r2SCAN predicts that orthorhombic KNbO3 has a minimum directional electron effective mass of 0.37 mₑ, a m*e along the heaviest axis of 0.99 mₑ, an energy separation to the next conduction band at the CBM of 0.41 eV, a minimum interband spacing to the next-higher band over near-edge electron states of 0.28 eV, an abs(Ec↑ − Ec↓) of 0.00 eV and a minimum eigenvalue of the hole effective-mass tensor of 1.28 mₑ.